DFT results

Ca₂NbNi₃As₄ [P-4m2, tetragonal]
functional: r2SCAN
absorptive part of the interband relative permittivity at 0.5 eV: 34
absorptive part of the interband relative permittivity at 0.75 eV: 21
absorptive part of the interband relative permittivity at 1 eV: 17
absorptive part of the interband relative permittivity at 1.25 eV: 14
absorptive part of the interband relative permittivity at 1.5 eV: 15
absorptive part of the interband relative permittivity at 2 eV: 14

Mg₂In [Pmmn, orthorhombic]
functional: r2SCAN
absorptive part of the interband relative permittivity at 3 eV: 7.5
absorptive part of the interband relative permittivity at 5 eV: 1.2

Y5GeSe4 [Immm]
functional: r2SCAN
absorptive part of the interband relative permittivity at 3 eV: 5.5
absorptive part of the interband relative permittivity at 5 eV: 6.6

Mg₂ZrCu₉ [R-3m, rhombohedral]
functional: r2SCAN
absorptive part of the interband relative permittivity at 0.5 eV: 174
absorptive part of the interband relative permittivity at 0.75 eV: 79
absorptive part of the interband relative permittivity at 1 eV: 42
absorptive part of the interband relative permittivity at 1.25 eV: 30
absorptive part of the interband relative permittivity at 1.5 eV: 20
absorptive part of the interband relative permittivity at 2 eV: 14

BaIr4Si4 [I4/m]
functional: r2SCAN
absorptive part of the interband relative permittivity at 0.5 eV: 18
absorptive part of the interband relative permittivity at 0.75 eV: 28
absorptive part of the interband relative permittivity at 1 eV: 30
absorptive part of the interband relative permittivity at 1.25 eV: 18
absorptive part of the interband relative permittivity at 1.5 eV: 18
absorptive part of the interband relative permittivity at 2 eV: 17

MgTaNi₂ [P4/mmm, tetragonal]
functional: r2SCAN
absorptive part of the interband relative permittivity at 0.5 eV: 63
absorptive part of the interband relative permittivity at 0.75 eV: 50
absorptive part of the interband relative permittivity at 1 eV: 34
absorptive part of the interband relative permittivity at 1.25 eV: 25
absorptive part of the interband relative permittivity at 1.5 eV: 20
absorptive part of the interband relative permittivity at 2 eV: 14

Lu₂Zn₁₇ [R-3m, rhombohedral]
functional: r2SCAN
absorptive part of the interband relative permittivity at 3 eV: 22
absorptive part of the interband relative permittivity at 5 eV: 5.1

tI32-BaGe₃
functional: r2SCAN
absorptive part of the interband relative permittivity at 0.5 eV: 96
absorptive part of the interband relative permittivity at 0.75 eV: 48
absorptive part of the interband relative permittivity at 1 eV: 25
absorptive part of the interband relative permittivity at 1.25 eV: 19
absorptive part of the interband relative permittivity at 1.5 eV: 19
absorptive part of the interband relative permittivity at 2 eV: 14

Sr₂Mg₅Ga₃ [P-4m2, tetragonal]
functional: r2SCAN
absorptive part of the interband relative permittivity at 3 eV: 10
absorptive part of the interband relative permittivity at 5 eV: 2.9

LiPd₂Tl [I4/mmm, tetragonal]
functional: r2SCAN
absorptive part of the interband relative permittivity at 3 eV: 8.8
absorptive part of the interband relative permittivity at 5 eV: 5.7

Mg₈PdZn₂ [C2/m, monoclinic]
functional: r2SCAN
absorptive part of the interband relative permittivity at 3 eV: 5.9
absorptive part of the interband relative permittivity at 5 eV: 1.8

Nb2RhAu [P4/mmm]
functional: r2SCAN
absorptive part of the interband relative permittivity at 3 eV: 18
absorptive part of the interband relative permittivity at 5 eV: 9.8

Sc₄C₂BiAs [P-6m2, hexagonal]
functional: r2SCAN
absorptive part of the interband relative permittivity at 3 eV: 9.7
absorptive part of the interband relative permittivity at 5 eV: 8.5

Sr₂Pd₃AlSn₄ [P-4m2, tetragonal]
functional: r2SCAN
absorptive part of the interband relative permittivity at 3 eV: 9.2
absorptive part of the interband relative permittivity at 5 eV: 6.2

CoNiIr [Imm2, orthorhombic]
functional: r2SCAN
absorptive part of the interband relative permittivity at 3 eV: 18
absorptive part of the interband relative permittivity at 5 eV: 5.9

KCuZrTe₂Se [Cmcm, orthorhombic]
functional: r²SCAN+rVV10
absorptive part of the interband relative permittivity at 0.5 eV: 7.2
absorptive part of the interband relative permittivity at 0.75 eV: 6.8
absorptive part of the interband relative permittivity at 1 eV: 4.8
absorptive part of the interband relative permittivity at 1.25 eV: 3.5
absorptive part of the interband relative permittivity at 1.5 eV: 5.1
absorptive part of the interband relative permittivity at 2 eV: 11

TlSe-type indium monotelluride
functional: r²SCAN+rVV10
absorptive part of the interband relative permittivity at 3 eV: 22
absorptive part of the interband relative permittivity at 5 eV: 9.4

TiNbSi [P-62m, hexagonal]
functional: r2SCAN
absorptive part of the interband relative permittivity at 0.5 eV: 62
absorptive part of the interband relative permittivity at 0.75 eV: 37
absorptive part of the interband relative permittivity at 1 eV: 34
absorptive part of the interband relative permittivity at 1.25 eV: 30
absorptive part of the interband relative permittivity at 1.5 eV: 36
absorptive part of the interband relative permittivity at 2 eV: 30

Ni₃Pd₂Ga₈ [Cmmm, orthorhombic]
functional: r2SCAN
absorptive part of the interband relative permittivity at 3 eV: 13
absorptive part of the interband relative permittivity at 5 eV: 7.5

Ba3Pt2Zn2 [Immm]
functional: r2SCAN
absorptive part of the interband relative permittivity at 3 eV: 7.7
absorptive part of the interband relative permittivity at 5 eV: 3.1

Sc₄Ir₃Zn [R-3m, rhombohedral]
functional: r2SCAN
absorptive part of the interband relative permittivity at 0.5 eV: 52
absorptive part of the interband relative permittivity at 0.75 eV: 34
absorptive part of the interband relative permittivity at 1 eV: 53
absorptive part of the interband relative permittivity at 1.25 eV: 48
absorptive part of the interband relative permittivity at 1.5 eV: 31
absorptive part of the interband relative permittivity at 2 eV: 13

FeCo₂Ir [P4/mmm, tetragonal]
functional: r2SCAN
absorptive part of the interband relative permittivity at 3 eV: 22
absorptive part of the interband relative permittivity at 5 eV: 6.6

PdAg₄Au₄ [I4/mmm, tetragonal]
functional: r2SCAN
absorptive part of the interband relative permittivity at 0.5 eV: 110
absorptive part of the interband relative permittivity at 0.75 eV: 54
absorptive part of the interband relative permittivity at 1 eV: 23
absorptive part of the interband relative permittivity at 1.25 eV: 11
absorptive part of the interband relative permittivity at 1.5 eV: 7.5
absorptive part of the interband relative permittivity at 2 eV: 7.4

Sc2CoZn [Cmcm]
functional: r2SCAN
absorptive part of the interband relative permittivity at 3 eV: 13
absorptive part of the interband relative permittivity at 5 eV: 6.8